First-principles data

According to r²SCAN+rVV10 with HSE06 band edges, the SrF2 (111)–Pt (001) interface has an electron barrier of 4.53 eV.
At the r²SCAN with HSE06 band edges level, Pd on CdZnTe2 (110) (remark: this method failed a lab check: a barrier's change between two contacts on one III–V crystal; this method failed a lab check: a barrier's change between two nitrides or other such compounds on Si or Ge) shows an electron barrier of 0.642 eV and a hole barrier of 0.835 eV.
At the r²SCAN with HSE06 band edges level, ErSi on Si(110), with segregated Be (remark: this method failed its lab check; 4f levels left out) shows an electron barrier of 0.41 eV and a hole barrier of 0.71 eV.
At the r²SCAN with HSE06 band edges level, VB on InP (100) (remark: this method failed its lab check) shows an electron barrier of 0.28 eV and a hole barrier of 1.05 eV.
At the r²SCAN+rVV10 with HSE06 band edges level, Sc2Si2O7 (110) [C2/m] covered by PtCoO2 (0001) [R-3m] (remark: this method failed a lab check: a barrier's change between two metals on one substrate) shows an electron barrier of 2.67 eV and a hole barrier of 3.72 eV.
At the r²SCAN with HSE06 band edges level, Y5Si3 on Si (111), with B segregated at the interface (remark: this method failed its lab check) shows an electron barrier of 0.33 eV and a hole barrier of 0.79 eV.
At the r²SCAN+rVV10 with HSE06 band edges level, BP (110) [F-43m] covered by NbIr3 (110) [Pm-3m] (remark: this method failed a lab check: a barrier's change between two metals on one substrate) shows an electron barrier of 1.28 eV and a hole barrier of 0.68 eV.
According to r²SCAN with HSE06 band edges, Ca5Ge3 on SiGe (100) has an electron barrier of 0.518 eV and a hole barrier of 0.517 eV.
According to r²SCAN+rVV10 with HSE06 band edges, BN (110) [F-43m] covered by TiC (100) [Fm-3m] (remark: this method failed a lab check: a barrier's change between two metals on one substrate) has an electron barrier of 2.28 eV and a hole barrier of 3.51 eV.
According to r²SCAN+rVV10 with HSE06 band edges, TiCoSb (110) [F-43m] covered by CuAl2 (110) [I4/mcm] (remark: this method failed a lab check: a barrier's change between two metals on one substrate) has an electron barrier of 0.499 eV and a hole barrier of 0.901 eV.
According to r²SCAN+rVV10 with HSE06 band edges, Cu(111) on AlF3(11−20) (rhombohedral trifluoride structure) has an electron barrier of 1.79 eV.
At the r²SCAN+rVV10 with HSE06 band edges level, P63/mmc La(0001) on I4/mmm Sr4As2O(101) (remark: this method failed a lab check: a barrier's change between two metals on one substrate) shows an electron barrier of 0.0164 eV and a hole barrier of 1.73 eV.
At the r²SCAN with HSE06 band edges level, Ni3B on 6H-SiC(000-1) (remark: this method failed its lab check) shows an electron barrier of 1.00 eV and a hole barrier of 1.91 eV.
According to r²SCAN with HSE06 band edges, TiGe2 on AlN (10-10) (remark: this method failed its lab check) has an electron barrier of 2.17 eV and a hole barrier of 3.44 eV.
At the r²SCAN with hybrid band edges level, Ge with an Y0.7Ga0.3O1.5 overlayer (remark: a learned potential made the glass; this method failed its lab check) shows an electron barrier of 1.991 eV and a hole barrier of 2.923 eV.
At the r²SCAN+rVV10 with HSE06 band edges level, SiS2 (010) [Ibam] covered by Co2FeSi (100) [Fm-3m] (remark: this method failed a lab check: a barrier's change between two metals on one substrate) shows an electron barrier of 2.52 eV and a hole barrier of 1.35 eV.
According to r²SCAN+rVV10 with HSE06 band edges, AlGaAs2 (001) [P-4m2] [zincblende (100)] covered by Y3Ge5 (011) [Fdd2] (remark: this method failed a lab check: a barrier's change between two metals on one substrate) has an electron barrier of 1.27 eV and a hole barrier of 0.48 eV.
According to r²SCAN+rVV10 with HSE06 band edges, RbPrSe2 (10-14) [R-3m] covered by NiS (10-11) [R3m] (remark: this method failed a lab check: a barrier's change between two metals on one substrate; 4f levels left out) has an electron barrier of 1.32 eV and a hole barrier of 1.19 eV.
At the r²SCAN with HSE06 band edges level, Mo on CdSe (0001) (remark: this method failed a lab check: a barrier's change between two contacts on one III–V crystal; this method failed a lab check: a barrier's change between two nitrides or other such compounds on Si or Ge) shows an electron barrier of -0.556 eV and a hole barrier of 1.97 eV.
According to r²SCAN with HSE06 band edges, MgEr on AlGaN2(0001) (remark: this method failed its lab check; 4f levels left out) has an electron barrier of 0.42 eV and a hole barrier of 3.77 eV.
At the r²SCAN with HSE06 band edges level, Fe5Si3 on ZnO (0001) (remark: this method failed its lab check) shows an electron barrier of -0.33 eV and a hole barrier of 2.82 eV.
At the r²SCAN+rVV10 with HSE06 band edges level, Pt3Sn(111) on SrSnO3(001) (orthorhombic perovskite structure) shows an electron barrier of 0.94 eV.
At the r²SCAN with hybrid band edges level, GaN with a Hf0.7Sr0.3O1.03N0.44 overlayer (remark: a learned potential made the glass; this method failed a lab check: barrier for electrons) shows an electron barrier of 1.57 eV.
At the r²SCAN+rVV10 with HSE06 band edges level, CaNb2O6 (100) [Pbcn] covered by ScAs (100) [Fm-3m] (remark: this method failed a lab check: a barrier's change between two metals on one substrate) shows an electron barrier of 1.82 eV and a hole barrier of 3.47 eV.
According to r²SCAN+rVV10 with HSE06 band edges, NaYS2 (10-14) [R-3m] covered by YH2 (110) [Fm-3m] (remark: this method failed a lab check: a barrier's change between two metals on one substrate) has an electron barrier of 0.211 eV and a hole barrier of 2.97 eV.
According to r²SCAN with HSE06 band edges, TiN on InAlAs2 (110) (remark: this method failed a lab check: a barrier's change between two contacts on one III–V crystal; this method failed a lab check: a barrier's change between two nitrides or other such compounds on Si or Ge) has an electron barrier of 0.356 eV and a hole barrier of 1.00 eV.
According to r²SCAN+rVV10 with HSE06 band edges, the anatase-type TiO2 (001)–Ag (111) interface has an electron barrier of 0.14 eV. Experiment gives Ag on TiO2 a Schottky barrier for electrons of 0.9 eV (film, approximate, after annealing in air at 250 C, I-V).
According to r²SCAN with HSE06 band edges, Ni2B on 6H-SiC (0001) (remark: this method failed its lab check) has an electron barrier of 1.24 eV and a hole barrier of 1.67 eV.
At the r²SCAN with hybrid band edges level, Si with a Hf0.5Zr0.5O1.71N0.19 overlayer (remark: a learned potential made the glass; this method failed its lab check) shows an electron barrier of 0.899 eV and a hole barrier of 2.864 eV.
At the r²SCAN+rVV10 with HSE06 band edges level, BaGeF6 (01-12) [R-3m] covered by FeCo (110) [Pm-3m] (remark: this method failed a lab check: a barrier's change between two metals on one substrate) shows an electron barrier of 1.96 eV and a hole barrier of 6.59 eV.
According to r²SCAN+rVV10 with HSE06 band edges, Pb (111)/monolayer PtS2 (remark: this method failed a lab check: a barrier's change between two contacts, against spectra) has an electron barrier of 0.79 eV and a hole barrier of 1.86 eV.
At the DFT-HSE06 level, Pt(001)/GaN(0001) contact with an interfacial H interstitial (1.42 x 10^14 cm^-2) (remark: the cell has a built-in field; a lone dopant may differ; an idealized interface; the same calculation in r2SCAN failed its lab check on Si and Ge) shows an electron barrier of 2.02 eV and a hole barrier of 1.18 eV.